| Crystal | Space group | System | Functional | Remark | Result | observed |
|---|---|---|---|---|---|---|
| Ge(110) contacted by AuAl2 | - | - | r²SCAN | - | interface energy 0.89 J/m² | - |
| Cu2MoO3 | P-1, No. 2 | - | r²SCAN | - | net moment 0.00 μB/atom | - |
| SrPd4Si2 | P4_2/mnm, No. 136 | (0 0 1) face, 7.5 Å thick | r²SCAN | - | work function 3.52 eV | - |
| tetragonal Cu2CdGeSe4 | - | antisite cadmium on the copper sublattice (CdCu) | HSE | further charges may be stable | transition level above valence band (+1/0) 0.85 eV; transition level below conduction band (+1/0) 0.00 eV | - |
| Ca2SnO4 | Pbam | - | evGW0@r2SCAN | - | theoretical band gap 4.96 eV | band gap 5.05 eV |
| CoGaGe2 | Cmcm, No. 63 | - | r²SCAN | - | elastic constant (C11) 184 GPa; elastic constant (C12) 84.8 GPa; elastic constant (C13) 78.6 GPa; elastic constant (C22) 231 GPa; elastic constant (C23) 72.1 GPa; elastic constant (C33) 177 GPa | - |
| Mg2Ni2Ta2O9 | P-3c1, No. 165 | - | r2SCAN+U | - | energy above hull 20 meV/atom; density 6.97 g/cm³; formation energy with spin-orbit coupling -2.665 eV/atom | - |
| C3H7N2O4PS | P2_1/c, No. 14 | - | r2SCAN+rVV10 | - | nearest neighbours (H–O) 1.01 Å; nearest neighbours (H–N) 1.02 Å; nearest neighbours (C–H) 1.08 Å; nearest neighbours (C–N) 1.32 Å; nearest neighbours (P–O) 1.51 Å; nearest neighbours (C–S) 1.73 Å | - |